Calculated properties

amorphous Al80Mg15Si5 oxide; r2SCAN+rVV10 (remark: a learned potential made the glass); density: 3.070 g cm⁻³; Young's modulus E: 144.821 GPa; average cation coordination number: 4.533; mean nearest-neighbour bond distance: 1.832 Å; formation energy: -3.180 eV atom⁻¹
L21 AlHfCu$_{2}$ (331); DFT-PBEsol; E$_{vac}$ − E$_{F}$: 4.10 eV
orthorhombic AgSCN (space group Pnnm); DFT-r2SCAN; shear modulus: 6.3 GPa; elastic modulus: 17.1 GPa; Poisson's coefficient ν: 0.35; density: 3.41 g cm⁻³; incompressibility K: 17.1 GPa; elastic anisotropy (universal index): 1.8; vs expt.: AgSCN (C2/c): density = 3.746 g/cm³
IZO glass (In:Zn = 51:49); r2SCAN with HSE06's shift (remark: a learned potential made the glass); optical constant n at 633 nm: 2.165
ZnMgScY (space group P4mm); DFT-r2SCAN; K$_{0}$: 57 GPa
(Sc$_{x}$Lu$_{1-x}$)$_{2}$O$_{3}$ (x = 0.25) (space group Ia$\bar{3}$), randomly substituted solid solution; DFT-HSE06; calculated band gap: 5.59 eV
Ca3MgGa (space group Pm-3m); DFT-r2SCAN; E$_{form}$: -0.21 eV atom⁻¹
Cu2CoSiO5 (space group C2/m); B3PW91 (remark: doubtful: the run may have ended in a false, metastable or unconverged electronic or spin state); calculated largest gap near E$_{F}$: 2.876 eV; calculated highest occupied to lowest unoccupied eigenvalue gap: 2.876 eV
VAl$_{2}$Cd$_{4}$Li$_{5}$S$_{12}$ (space group C2); DFT-r2SCAN; E$_{form}$: -1.17 eV atom⁻¹
AgAuSe (space group P21); r2SCAN+rVV10; zz component of the Ag electric-field-gradient tensor in its principal axis system: -9.89 ×10²¹ V/m²; quadrupole asymmetry parameter for silver: 0.69; quadrupole asymmetry parameter for selenium: 0.99
MoRuScCaBa$_{4}$O$_{12}$ (space group Pmmn); r2SCAN+U+rVV10; net spin moment: 0.00 Bohr magnetons per atom
VMnCoGe (space group P4mm); WC; density of states within about 0.2 eV of the Fermi energy: 0.814 states/eV per atom; mean Fermi speed: 2.089 10⁵ m/s